schafarzikite-type MgSb2O4 / r2SCAN / magnetic moment: 0.00 μB per formula unit
K2CrCl4 in P2_1/c / r²SCAN+rVV10 / total spin moment: 0.00 μB per formula unit
Ti3Co3Cu4 in P3m1 / PBEsol (remark: another spin order may be lower) / magnetic moment per formula unit: 4.59 μB
Fe5Sn in P4/mmm / LDA (VWN) (remark: another spin order may be lower) / magnetic moment: 11.68 μB per formula unit
LiCrF4 in P2/m / r2SCAN (remark: another spin order may be lower) / M_tot: 3.0 μB per formula unit
BaCd4S5 in P-4m2 / r²SCAN+rVV10 / net moment per formula unit: 0.00 μB
RbSmS2 in R-3m / PBEsol (remark: other calculations of this phase find no net moment) / magnetic moment per formula unit: 5.0 μB
layered LiCrO2 / r²SCAN+rVV10 / total spin moment: 0.00 μB/formula unit
Pd3ZnIn4 in Im-3m / r²SCAN+rVV10 / magnetic moment: 0.00 μB/formula unit
MgTl2NiF7 in Imma / PBE+U / magnetic moment: 0.00 μB per formula unit
Ti4In2CN in P-3m1 / r2SCAN / net moment: 0.00 μB/formula unit
Mn4Rh4Ir3PtSi4 in P-43m / LDA (remark: another spin order may be lower) / net magnetic moment: 17.66 μB/formula unit
Li3TbBi2 in P-3m1 / EV93 (remark: other calculations of this phase find no net moment) / total spin moment: 5.84 μB per formula unit
Pb3Al4O9 in Cmm2 / HSE06 / net magnetic moment: 0.00 μB/formula unit
TbNi2B2C in I4/mmm / PBEsol+SOC (remark: other calculations of this phase find no net moment) / M_tot: 5.73 μB per formula unit
FeBiO in R-3m / r2SCAN (remark: another spin order may be lower) / total spin moment per formula unit: 4.03 μB